First-principles data

InGa₂PBi₂ (I4̄m2, #119) | optB88-vdW | cell volume V: 374.9 Å³ | number of atoms in the cell: 12 | volume per atom: 31.25 Å³
Sc₃Zr₃Ru₃Cu₂Pt (Imm2, #44) | DFT (PBEsol) | volume of the conventional unit cell: 401.3 Å³ | number of formula units Z: 2
Ag₇S₂BrCl₂ (Imm2, #44) | DFT (r2SCAN) | unit cell volume (24 atoms): 564.7 Å³
PbTaSe₂ (P6̄m2, #187) | r2SCANh | unit cell volume (Z = 1): 97.24 Å³ | volume per atom: 24.31 Å³
Lu₂YFe₃Al₃ (R3̄m, #166) | DFT (PBEsol) | conventional cell volume (hexagonal axes): 906.1 Å³ | number of atoms in the cell: 54
Pb₂TiTcO₆ (C2/m, #12) | DFT (r2SCAN) | volume of the conventional unit cell (20 atoms): 248.4 Å³
InSi₂ (R3̄m, #166) | r2SCAN+SOC | cell volume V (hexagonal axes, 9 atoms): 190.9 Å³
WAlN₂ (P3m1, #156) | DFT (PBEsol) | unit cell volume (4 atoms): 44.21 Å³ | volume per atom: 11.05 Å³
CsSb₄F₁₃ (C2, #5) | DFT (r2SCAN) | volume of the conventional unit cell: 631.1 Å³ | number of atoms in the cell: 36
La₃ScAg₄ (Im3̄m, #229) | DFT (PBE) | unit-cell volume (Z = 2): 419.5 Å³ | volume per atom: 26.22 Å³
Rb₃ClI₂ (P3̄m1, #164) | PBEsol+D3 | volume of the unit cell (Z = 1): 260.3 Å³
TiAuGa (F4̄3m, #216) | MS2 | unit-cell volume: 218.5 Å³ | number of formula units Z: 4
LiSbTe₂ (R3̄m, #166) | DFT (PBEsol) | cell volume (hexagonal axes, 12 atoms): 328.3 Å³ | volume per atom: 27.36 Å³
CsCaCuF₆ (Imma, #74) | DFT (r2SCAN) | conventional cell volume (36 atoms): 592.2 Å³
ordered Hf₀.₅Zr₀.₅Se₂ (P4̄m2, #115) | DFT (r2SCAN) | conventional cell volume: 143.3 Å³ | number of atoms in the cell: 6 | volume per atom: 23.88 Å³
ordered Al₀.₇₅Ga₀.₂₅P (P4̄3m, #215) | PET-OMat-S (machine-learned potential) | unit cell volume (8 atoms): 167.1 Å³ | volume per atom: 20.89 Å³
SnC₂N₂Te₂ (P1̄, #2) | DFT (LDA) | conventional cell volume (Z = 2): 309.0 Å³ | volume per atom: 22.07 Å³
antimony (Pm3̄m, #221) | DFT (PBE) | conventional cell volume: 30.25 Å³ | number of atoms in the cell: 1
Nb2RuCu (Cmmm) | DFT (r2SCAN) | unit cell volume: 122.7 Å³ | number of formula units Z: 2 | volume per atom: 15.34 Å³
Cd6S3Se2Te (Cm) | Stillinger-Weber (force field) | unit-cell volume (Z = 2): 652.1 Å³ | volume per atom: 27.17 Å³
Ba2Ag5YSe5S (Cm) | SevenNet-0 (machine-learned potential) | cell volume: 729.0 Å³ | number of formula units Z: 2
MgScN (P4/nmm) | r2SCAN+rVV10 | unit cell volume: 87.36 Å³ | number of formula units Z: 2
WPb₃S₄Se₄ (R3m, #160) | DFT (PBEsol) | volume of the conventional unit cell (hexagonal axes, 36 atoms): 1081 Å³
Zn₃Bi (I4/mmm, #139) | AM05 | cell volume V (Z = 2): 149.5 Å³
CaScSiO₄F (P2₁2₁2₁, #19) | DFT (r2SCAN) | volume of the unit cell (Z = 4): 385.0 Å³ | volume per atom: 12.03 Å³
Ge₂CO₆ (C222, #21) | MACE-MPA-0 (machine-learned potential) | unit cell volume: 240.9 Å³ | number of atoms in the cell: 18
TiSn₂Se₆ (C2/m, #12) | SCAN+rVV10 | cell volume (18 atoms): 455.1 Å³ | volume per atom: 25.28 Å³
WSb2O6 (Pc) | r2SCAN+rVV10 | unit cell volume (Z = 2): 250.0 Å³
BaNi₂Cd (R3̄m, #166) | PET-OMat-S (machine-learned potential) | cell volume (hexagonal axes): 282.7 Å³ | number of atoms in the cell: 12 | volume per atom: 23.56 Å³
ordered In₀.₅Ga₀.₅As (Aem2, #39) | DFT (PBEsol) | cell volume: 814.2 Å³ | number of atoms in the cell: 32
K₂CaC₂O₆ (R3̄m, #166) | PET-OMAD-S (machine-learned potential) | volume of the unit cell (hexagonal axes): 449.9 Å³ | number of formula units Z: 3 | volume per atom: 13.63 Å³
Mg₄Pt₂PdIn (C2/m, #12) | PET-MAD-S 1.6 (machine-learned potential) | cell volume (16 atoms): 268.4 Å³